DFT results

Task: estimate the r2SCAN result for MgTiCo2B8 (Amm2).
Answer: magnetic moment per atom 0.00 μ_B/atom

Q: What does optB88-vdW give for LuOBr (P4/nmm) (using the LaOBr cell parameters)?
A: The calculated band-gap energy is 3.21 eV.